Computed values

| Formula | Space group | Case | Theory | Remark | Result | experiment |
|---|---|---|---|---|---|---|
| BaMgTe₂ | Pnma | - | DFT (r2SCAN) | - | calculated band gap 2.07 eV | - |
| Ba₄Se₃Cl | I4/mmm | - | r2SCAN+rVV10 | - | lightness in the CIE L*a*b* color space 34; CIELAB a* -3; CIELAB b* -13; CIELAB chroma C* 14 | - |
| Tl₃BrF₂ | P2₁/m | - | r2SCAN+rVV10 | - | bulk modulus B 19 GPa | - |
| GaVO₄ | I4₁/a | - | hybrid DFT (HSE06) | doubtful: it relaxed to a cell whose proportions differ from the given one's by over 8% | ΔE_f -2.09 eV per atom | - |
| CdSb2 | I4122 | - | r2SCAN+rVV10 | - | Kurtz–Perry effective second-harmonic generation coefficient d_KP 0.00 pm/V; largest second-harmonic generation d coefficient for all-parallel polarisations 0.00 pm/V | - |
| Fr₃RhCl₆ | C2/m | - | r2SCAN+rVV10 | - | ΔE_f -1.75 eV per atom | - |
| YAm₃N₄ | Cmmm | - | DFT (r2SCAN) | - | magnitude of m_s(Am) with SOC 5.33 μ_B; magnitude of m_s(N) with SOC 0.25 μ_B; total spin moment M_spin with spin–orbit coupling (SOC) 17.47 μB per formula unit | - |
| CaRh2 | P63/mmc | - | DFT (r2SCAN) | - | plasma frequency ω_p 4.42 eV; rms Fermi velocity ⟨v_F²⟩^(1/2) 4.66 ×10⁵ m/s; electrical resistivity times electron MFP 12.4 ×10⁻¹⁶ Ω m²; ħω_p,min 3.50 eV; maximum plasma energy ħω_p 4.82 eV; electrical resistivity times electron mean free path (ρ·λ) for transport along the best axis 11.0 ×10⁻¹⁶ Ω m² | - |
| Rb₃SmBi₂Te₆ | C2/m | - | hybrid DFT (HSE06) | 4f levels left out | calculated lowest direct bandgap 2.45 eV | - |
| RbSnS3 | P-1 | - | hybrid DFT (HSE06) | - | calculated band gap 2.51 eV | - |
| MgNi2(PO4)2 | C2/c | - | hybrid DFT (HSE06) | - | calculated band gap 4.77 eV | - |
| HgO | P63mc | on the lattice of CdO | hybrid DFT (HSE06) | - | calculated band gap 0.00 eV | unstrained HgO (Pnma): band gap = 2.15 eV (300 K) |